Computed values

According to r2SCAN meta-GGA, the (112̄0) face of hexagonal CdTe (P6₃mc, hexagonal) has a valence band maximum below the vacuum level of 5.56 eV. In experiments on CdTe (F-43m), the surface ionisation energy is 5.8 eV.
According to r2SCAN meta-GGA, La6Co2Ag (Immm) has an Ag 4d orbital occupancy per atom of 9.7 and a barycentre of the filled part of the Ag 4d band referenced to the Fermi energy of -4.97 eV.
At the r2SCAN+rVV10 level, La6As2P3S (C2/m) shows an imaginary part of the interband dielectric function at 3 eV of 7.0 and an imaginary part of the interband dielectric function at 5 eV of 7.7.
At the r2SCAN+rVV10 level, monoclinic Ag₂CO₂Br₂ (C2/m, monoclinic) shows an E_form of -0.77 eV per atom.
At the r2SCAN meta-GGA level, monoclinic Cs₂KMn(CN)₆ (P2₁/c, monoclinic) shows an electron DOS effective mass of 8.2 mₑ, an effective DOS N_c (T = 300 K) of 5.9e+20 cm⁻³, a ΔE to next CB (same spin) of 0.00 eV, a spin splitting between the conduction band edges of 2.50 eV, a DOS effective mass m*_DOS (holes) of 14 mₑ and an effective density of states at the valence band edge at 300 K of 1.4e+21 cm⁻³.
At the r2SCAN with HSE06 band edges level, Hf on the K site in hexagonal K₂HfH₆ (P6̄2m, hexagonal) shows a zero-phonon line energy E_ZPL for capture of a hole by the defect with charge +2 of 2.61 eV, an E_rel (h⁺ capture at q = +2) of 0.46 eV, a ⟨ħω⟩ (h⁺ capture, initial q = +2) of 137 meV, a ΔE_b (classical, nonradiative hole capture, q = +2) of 2.51 eV, a peak photon energy emitted if hole capture by the +2 charge state is radiative of 2.15 eV and an emission linewidth at 300 K for hole capture by the +2 charge state of 0.59 eV.
At the DFT (PBEsol) level, Y2Rh2Cu (Immm) shows a volume per atom of 18.8 Å³/atom.
According to r2SCAN+rVV10, the (211) face of cubic Ba₁₂Ga₃O₄ (Im3̄, cubic) (outermost layer Ba, subsurface Ba and Ba and, on the other side, outermost layer Ba, subsurface Ba₂Ga₂O₂) has an averaged surface energy E_surf of 0.60 J/m^2 and a mean surface stress (f_xx + f_yy)/2 (tension positive) of 0.4 N/m.
According to r2SCAN+rVV10, PaAs (100) [Fm3̄m] grown on BaO₂ (001) [I4/mmm] (remark: this method failed a lab check: work of separation) has a W_sep of 4.49 J/m^2.
According to r2SCAN meta-GGA, monoclinic KNdW₂O₈ (C2/m, monoclinic) has a highest LO frequency of the IR-active modes of 954 cm⁻¹.
At the r2SCAN meta-GGA level, Rb2Al2Sb2O7 (P-3m1) (at 600 K) shows a median speed of heat-carrying phonons along the highest-κ direction of 2.0 km/s and a median τ_ph (heat carriers, highest-κ direction) of 3.8 ps.
According to r2SCAN meta-GGA, monoclinic Rb₂Mg(SeO₄)₂·6H₂O (P2₁/c, monoclinic) has a mean Bader effective charge Q_B of Rb of 0.90 e, a mean Bader effective charge Q_B of Mg of 1.78 e, a mean Bader effective charge Q_B of H of 0.64 e, a mean Bader effective charge Q_B of Se of 2.95 e and a mean Bader effective charge Q_B of O of -1.22 e.
According to r2SCAN meta-GGA, Ca3ScAl8 (P3m1) has an ω_p of 4.18 eV, a root-mean-square Fermi velocity of 5.26 ×10⁵ m/s, a figure of merit ρ_0λ of 16.0 ×10⁻¹⁶ Ω m², a plasma frequency along the direction where it is lowest of 4.09 eV, a maximum Drude plasma frequency of 4.37 eV and a ρλ product along the best axis of 14.6 ×10⁻¹⁶ Ω m².
According to r2SCAN+rVV10, the (001) face of tetragonal LaPdSb₂ (P4/nmm, tetragonal) (outermost layer a half-occupied layer of Sb, subsurface La) has a surface energy σ of 1.03 J/m^2.
At the r2SCAN meta-GGA level, triclinic ZnSnP₂O₇ (P1̄, triclinic) (absolute temperature 300 K) shows a 50% quantile of the κ_L-weighted phonon frequency distribution for a 100 nm grain size of 48 cm⁻¹ and a 90% quantile of the κ_L-weighted phonon frequency distribution for a 100 nm grain size of 251 cm⁻¹.
According to r2SCAN+rVV10 with HSE06 band edges, F on Te's site in Zn2TeSe (P3m1) has a (+/-) defect level above the top of the valence band of 1.19 eV and a (+/-) defect level below the bottom of the conduction band of 0.31 eV.
According to r2SCAN+rVV10, monoclinic C₂H₁₂ClNNa₂O₈P₂ (P2₁/m, monoclinic) has a mean Bader effective charge Q_B of Na of 0.89 e, a mean Bader effective charge Q_B of C of -0.44 e, a mean Bader effective charge Q_B of P of 3.65 e, a mean Bader effective charge Q_B of O of -1.46 e, a mean Bader effective charge Q_B of N of -1.16 e and a mean Bader effective charge Q_B of H of 0.46 e.
According to r2SCAN+rVV10, AmS2Cl2 (C2/m) has a m*_h (∥ [101]) of 0.95 mₑ, a m*_h (∥ [101̄]) of 12 mₑ and a b-axis hole effective mass of 15 mₑ.
At the r2SCAN+rVV10 level, Sn2Se2S (Cmc21) shows an average volume of tin atoms by Bader partitioning of 20.8 Å^3, an average volume of selenium atoms by Bader partitioning of 28.1 Å^3 and an average volume of sulfur atoms by Bader partitioning of 26.5 Å^3.
At the RPBE level, the (110) face of tetragonal LiSm₂Ni₂ (P4/mbm, tetragonal) shows a RPBE E_ads(N₂, molecular) of -0.98 eV.
At the r2SCAN + spin-orbit coupling level, holes in tetragonal BaSrOTe (P4/nmm, tetragonal) shows a Seebeck coefficient at 300 K and a carrier concentration of 1e+18 cm⁻³ of 603 μV/K, a Seebeck coefficient at 300 K and a carrier concentration of 1e+19 cm⁻³ of 407 μV/K, a Seebeck coefficient at 300 K and a carrier concentration of 1e+20 cm⁻³ of 228 μV/K and a Seebeck coefficient at 300 K and a carrier concentration of 1e+21 cm⁻³ of 83 μV/K.
According to r2SCAN meta-GGA, monoclinic PtSiSb (P2₁/c, monoclinic) has a VB1–VB2 splitting of 0.98 eV.
According to r2SCAN+DMFT at 600 K with a fixed double counting, Mn3P (I4/mmm) (double counting: fixed, bands: r2scan, kelvin: 600) has a magnetic-ion character at the poorer band edge in DMFT, set to 0 if gapless or if a wide band determines the gap of 0.00 %.
At the r2SCAN+D3(BJ)-ATM level, the (110) face of monoclinic K₂SnBr₄ (C2/m, monoclinic) (8.1 Å thin film) shows a valence band maximum below the vacuum level of 6.16 eV.